According to DFT-PBEsol, xenotime-type LuPO4 has a volume of the conventional unit cell of 274.8 Å³, a number of formula units Z of 4 and a volume per atom of 11.45 Å³. At the DFT (LDA) level, CdCN2 [R-3m] shows a volume of the unit cell (hexagonal axes) of 150.1 Å³, a number of atoms in the cell of 12 and a volume per atom of 12.51 Å³. According to PET-OMAD-S (machine-learned potential), Ca3Mg2Au2P4 [P-3m1] has a unit cell volume (Z = 1) of 227.1 Å³. According to DFT-PBEsol, RbVN2 [Fd-3m] has a volume of the unit cell (32 atoms) of 557.7 Å³ and a volume per atom of 17.43 Å³. At the rev-vdW-DF2 level, BiCdO2I [I4mm] shows a conventional cell volume of 207.5 Å³ and a number of formula units Z of 2. At the DFT-r2SCAN level, CaSnF4 [P4/mmm] shows a volume of the conventional unit cell (Z = 1) of 89.34 Å³. According to DFT-PBE, NbVCo2Sb2 [I-42d] has a cell volume (Z = 4) of 415.0 Å³. According to DFT-r2SCAN, Fe2CuGe2 [Pmma] has a volume of the unit cell (10 atoms) of 134.9 Å³. According to r²SCAN+U, Sr4Ca4Mn5Fe3O24 [P1] has a unit cell volume of 434.0 Å³ and a number of formula units Z of 1. According to DFT-r2SCAN, BaPtAuZn2 [I4mm] has a cell volume (10 atoms) of 219.2 Å³. According to DFT-r2SCAN, Ca5Mg [P-6m2] has a conventional cell volume (6 atoms) of 240.4 Å³. At the DFT-PBEsol level, FeCu4Se4 [I-42m] shows a unit cell volume of 336.0 Å³, a number of atoms in the cell of 18 and a volume per atom of 18.67 Å³.